Computed values

With r2SCAN meta-GGA, we obtain for Co8 Ti1 in I4/mmm a volume of the conventional unit cell (Z = 2) of 202.5 Å³.